Formula, Symmetry, lab value, Functional, Result
Li2Ti3Ag5 intermetallic, "P4/nmm, #129", -, "PET-MAD, quasi-harmonic to first order (on a structure that the potential relaxed and DFT didn't)", "mean linear thermal expansivity at 300 K calculated with a machine-learned force field (MLFF) 16.4 ×10⁻⁶ K⁻¹; average linear CTE (300–1000 K, MLIP) 17.1 ×10⁻⁶ K⁻¹; αa(300 K) from a machine-learned interatomic potential 16.8 ×10⁻⁶ K⁻¹; MLIP-predicted axial thermal expansion coefficient αb at 300 K 16.8 ×10⁻⁶ K⁻¹; linear thermal expansion coefficient αc at 300 K calculated with a machine learning interatomic potential 15.6 ×10⁻⁶ K⁻¹"
rubidium zirconium phosphate, "R-3c, #167", "linear thermal expansion coefficient = -0.36 10⁻⁶/K (rhombohedral, NaZr2(PO4)3 type, 293 to 1273 K, average linear coefficient)", "a learned potential, quasi-harmonic to first order, on a structure that the potential relaxed and DFT didn't", "mean linear thermal expansivity at 300 K calculated with a machine-learned force field (MLFF) -4.8 ×10⁻⁶ K⁻¹; average linear CTE (300–1000 K, MLIP) -3.8 ×10⁻⁶ K⁻¹; average Grüneisen parameter at 300 K from a machine-learning potential -0.99; constant-volume temperature derivative of pressure at 300 K from a machine-learned force field -1.84 MPa/K; αa(300 K) from a machine-learned interatomic potential -8.2 ×10⁻⁶ K⁻¹; MLIP-predicted axial thermal expansion coefficient αb at 300 K -8.2 ×10⁻⁶ K⁻¹"
NaAuSn intermetallic, "Pnma, #62", -, "a learned potential, quasi-harmonic to first order, on a structure that the potential relaxed and DFT didn't", mean linear thermal expansivity at 300 K calculated with a machine-learned force field (MLFF) 17.8 ×10⁻⁶ K⁻¹; average Grüneisen parameter at 300 K from a machine-learning potential 1.50; constant-volume temperature derivative of pressure at 300 K from a machine-learned force field 2.68 MPa/K; αa(300 K) from a machine-learned interatomic potential 29.9 ×10⁻⁶ K⁻¹; MLIP-predicted axial thermal expansion coefficient αb at 300 K 19.4 ×10⁻⁶ K⁻¹; linear thermal expansion coefficient αc at 300 K calculated with a machine learning interatomic potential 4.1 ×10⁻⁶ K⁻¹
tin tantalum oxide (SnTa2O6), "C2/c, #15", -, "a learned potential, quasi-harmonic to first order, on a structure that the potential relaxed and DFT didn't", "mean linear thermal expansivity at 300 K calculated with a machine-learned force field (MLFF) 5.2 ×10⁻⁶ K⁻¹; average linear CTE (300–1000 K, MLIP) 6.2 ×10⁻⁶ K⁻¹; average Grüneisen parameter at 300 K from a machine-learning potential 0.75; constant-volume temperature derivative of pressure at 300 K from a machine-learned force field 1.87 MPa/K"
calcium yttrium antimonide (Ca2Y2Sb3), "I213, #199", -, "a learned potential, quasi-harmonic to first order, on a structure that the potential relaxed and DFT didn't", "mean linear thermal expansivity at 300 K calculated with a machine-learned force field (MLFF) 12.8 ×10⁻⁶ K⁻¹; average linear CTE (300–1000 K, MLIP) 13.1 ×10⁻⁶ K⁻¹; average Grüneisen parameter at 300 K from a machine-learning potential 1.59; constant-volume temperature derivative of pressure at 300 K from a machine-learned force field 2.24 MPa/K; αa(300 K) from a machine-learned interatomic potential 12.8 ×10⁻⁶ K⁻¹; MLIP-predicted axial thermal expansion coefficient αb at 300 K 12.8 ×10⁻⁶ K⁻¹"
AgZnIn4 intermetallic, "I422, #97", -, "PET-OMAD, quasi-harmonic to first order, on a structure that the potential relaxed and DFT didn't", mean linear thermal expansivity at 300 K calculated with a machine-learned force field (MLFF) 33.7 ×10⁻⁶ K⁻¹; αa(300 K) from a machine-learned interatomic potential 50.5 ×10⁻⁶ K⁻¹; MLIP-predicted axial thermal expansion coefficient αb at 300 K 50.5 ×10⁻⁶ K⁻¹; linear thermal expansion coefficient αc at 300 K calculated with a machine learning interatomic potential -0.1 ×10⁻⁶ K⁻¹
K2Mo3As3, P-6m2, -, "a learned potential, quasi-harmonic to first order, on a structure that the potential relaxed and DFT didn't", mean linear thermal expansivity at 300 K calculated with a machine-learned force field (MLFF) 16.9 ×10⁻⁶ K⁻¹; average Grüneisen parameter at 300 K from a machine-learning potential 1.15; constant-volume temperature derivative of pressure at 300 K from a machine-learned force field 1.85 MPa/K; αa(300 K) from a machine-learned interatomic potential 19.2 ×10⁻⁶ K⁻¹; MLIP-predicted axial thermal expansion coefficient αb at 300 K 19.2 ×10⁻⁶ K⁻¹; linear thermal expansion coefficient αc at 300 K calculated with a machine learning interatomic potential 12.4 ×10⁻⁶ K⁻¹
La5Ni2Ru3, I213, -, "a learned potential, quasi-harmonic to first order, on a structure that the potential relaxed and DFT didn't", "mean linear thermal expansivity at 300 K calculated with a machine-learned force field (MLFF) 9.7 ×10⁻⁶ K⁻¹; average linear CTE (300–1000 K, MLIP) 9.8 ×10⁻⁶ K⁻¹; average Grüneisen parameter at 300 K from a machine-learning potential 1.20; constant-volume temperature derivative of pressure at 300 K from a machine-learned force field 2.13 MPa/K; αa(300 K) from a machine-learned interatomic potential 9.7 ×10⁻⁶ K⁻¹; MLIP-predicted axial thermal expansion coefficient αb at 300 K 9.7 ×10⁻⁶ K⁻¹"
CdMnOF2, "Cc, #9", -, "a learned potential, quasi-harmonic to first order, on a structure that the potential relaxed and DFT didn't", "mean linear thermal expansivity at 300 K calculated with a machine-learned force field (MLFF) 8.2 ×10⁻⁶ K⁻¹; average linear CTE (300–1000 K, MLIP) 9.5 ×10⁻⁶ K⁻¹; average Grüneisen parameter at 300 K from a machine-learning potential 0.75; constant-volume temperature derivative of pressure at 300 K from a machine-learned force field 1.96 MPa/K"
NiCoMn2O6, R3, -, "PET-OMat, quasi-harmonic to first order (on a structure that the potential relaxed and DFT didn't)", "mean linear thermal expansivity at 300 K calculated with a machine-learned force field (MLFF) 8.2 ×10⁻⁶ K⁻¹; average linear CTE (300–1000 K, MLIP) 10.0 ×10⁻⁶ K⁻¹; αa(300 K) from a machine-learned interatomic potential 10.6 ×10⁻⁶ K⁻¹; MLIP-predicted axial thermal expansion coefficient αb at 300 K 10.6 ×10⁻⁶ K⁻¹; linear thermal expansion coefficient αc at 300 K calculated with a machine learning interatomic potential 3.2 ×10⁻⁶ K⁻¹"
rhodium indium germanide (Rh3In3Ge4), "Im-3m, #229", -, "a learned potential, quasi-harmonic to first order, on a structure that the potential relaxed and DFT didn't", "mean linear thermal expansivity at 300 K calculated with a machine-learned force field (MLFF) 10.4 ×10⁻⁶ K⁻¹; average linear CTE (300–1000 K, MLIP) 10.8 ×10⁻⁶ K⁻¹; average Grüneisen parameter at 300 K from a machine-learning potential 1.70; constant-volume temperature derivative of pressure at 300 K from a machine-learned force field 3.77 MPa/K; αa(300 K) from a machine-learned interatomic potential 10.4 ×10⁻⁶ K⁻¹; MLIP-predicted axial thermal expansion coefficient αb at 300 K 10.4 ×10⁻⁶ K⁻¹"
potassium lanthanum sulfide, "Fd-3m, #227", -, "a learned potential, quasi-harmonic to first order, on a structure that the potential relaxed and DFT didn't", "mean linear thermal expansivity at 300 K calculated with a machine-learned force field (MLFF) 13.1 ×10⁻⁶ K⁻¹; average linear CTE (300–1000 K, MLIP) 13.7 ×10⁻⁶ K⁻¹; average Grüneisen parameter at 300 K from a machine-learning potential 1.32; constant-volume temperature derivative of pressure at 300 K from a machine-learned force field 1.83 MPa/K; αa(300 K) from a machine-learned interatomic potential 13.1 ×10⁻⁶ K⁻¹; MLIP-predicted axial thermal expansion coefficient αb at 300 K 13.1 ×10⁻⁶ K⁻¹"